According to DFT-r2SCAN, BaSrZr2O6 (Cmmm) has a conventional cell volume of 289.9 Å³ and a number of formula units Z of 2.
At the DFT-PBEsol level, LiMoSe2 (R-3m) (remark: doubtful: it relaxed to a cell whose proportions differ from the given one's by over 8%) shows a unit cell volume (hexagonal axes, Z = 3) of 205.7 Å³ and a volume per atom of 17.14 Å³.
At the DFT-PBE level, NP2Ru3Sc3 (P-62m) shows a unit cell volume (Z = 1) of 127.4 Å³.
According to DFT-r2SCAN, CHf2N (R3m) has a unit cell volume (hexagonal axes, 12 atoms) of 182.0 Å³.
At the r²SCAN+rVV10 level, Ca4HfSi4O14·5H2O (P1) shows a volume of the conventional unit cell (Z = 1) of 386.8 Å³.
At the DFT-r2SCAN level, S2SeZn3 (R3) shows a conventional cell volume (hexagonal axes) of 741.1 Å³ and a number of atoms in the cell of 36.
At the SevenNet-l3i5 (machine-learned potential) level, AlCo2Ti (P4/mmm) shows a cell volume of 49.85 Å³ and a number of atoms in the cell of 4.
At the HSE06+D3 level, In4Se5 (P3m1) shows a volume of the conventional unit cell (9 atoms) of 237.8 Å³.
At the DFT-r2SCAN level, LaPt3S4 (Pm-3n) shows a unit-cell volume of 305.3 Å³ and a number of atoms in the cell of 16.
At the vdW-DF2 level, SiGe (P3m1) shows a unit cell volume of 143.8 Å³ and a number of formula units Z of 3.
According to DFT-r2SCAN, CaNiRh (Imma) has a conventional cell volume of 195.0 Å³ and a number of formula units Z of 4.
At the DFT-PBEsol level, zinc-blende CdS (F-43m) shows a unit cell volume (8 atoms) of 197.6 Å³.
According to r²SCAN+rVV10, InKTe2 (I-42d) has a unit cell volume of 622.7 Å³ and a number of atoms in the cell of 16.
According to PET-OMat-S (machine-learned potential), CdPbSnTe3 (Cm) has a unit-cell volume of 786.7 Å³ and a number of formula units Z of 4.
According to DFT-r2SCAN, CaRh4As12 (Im-3) has a cell volume V (34 atoms) of 632.4 Å³ and a volume per atom of 18.60 Å³.
According to DFT-PBE, monoclinic GaInO3 (C2/m) has a conventional cell volume of 257.5 Å³, a number of atoms in the cell of 20 and a volume per atom of 12.87 Å³.
At the OFR2 level, Hf2MgSn (P4/mmm) shows a unit-cell volume of 82.63 Å³, a number of formula units Z of 1 and a volume per atom of 20.66 Å³.
According to DFT-r2SCAN, Ag2INO3 (P2_12_12_1) has a unit cell volume of 974.4 Å³ and a number of atoms in the cell of 56.
At the CHGNet 0.3.0 (machine-learned potential) level, BiO10TaV2 (Pm) shows a unit cell volume of 200.9 Å³ and a number of formula units Z of 1.
At the HISS+SOC level, AlHf2 (I4/mmm) shows a cell volume of 120.7 Å³, a number of atoms in the cell of 6 and a volume per atom of 20.12 Å³.
At the DFT-PBEsol level, GaIn4SeTe4 (Imm2) shows a unit cell volume of 548.3 Å³ and a number of formula units Z of 2.
At the DFT-r2SCAN level, Cu4Ge2La (Cmmm) shows a conventional cell volume (Z = 2) of 228.3 Å³ and a volume per atom of 16.31 Å³.
At the DFT-r2SCAN level, Bi2GeTe4 (I-4m2) shows a unit cell volume of 470.2 Å³ and a number of formula units Z of 2.
According to DFT-PBE, Al2NbTi3 (P-3m1) has a conventional cell volume (6 atoms) of 100.3 Å³.
At the PET-MAD-S 1.6 (machine-learned potential) level, N6Nb4TaZr (P3m1) shows a unit cell volume of 130.6 Å³ and a number of atoms in the cell of 12.
At the r²SCAN+U level, Fe2O13V4 (P2/m) shows a unit cell volume of 367.3 Å³, a number of formula units Z of 1 and a volume per atom of 19.33 Å³.
At the PET-OMAD-S (machine-learned potential) level, Ir4La4PdZn3 (P2/m) shows a unit cell volume (12 atoms) of 224.7 Å³.
According to r²SCAN+rVV10, F12MnTa2 (P-1) has a volume of the unit cell of 202.9 Å³, a number of formula units Z of 1 and a volume per atom of 13.53 Å³.
At the DFT-PBE level, BInP2 (R3m) shows a unit-cell volume (hexagonal axes) of 223.6 Å³ and a number of formula units Z of 3.
At the BLYP level, Ti5Si3 (P63/mcm) shows a volume of the conventional unit cell (16 atoms) of 257.1 Å³.
At the mBEEF level, Al5Mg (P-6m2) shows a conventional cell volume of 102.3 Å³ and a number of atoms in the cell of 6.
At the DFT-PBEsol level, Ba2CN2BrI (P1) (remark: doubtful: it relaxed to a cell whose proportions differ from the given one's by over 8%) shows a cell volume V of 194.5 Å³, a number of formula units Z of 1 and a volume per atom of 27.79 Å³.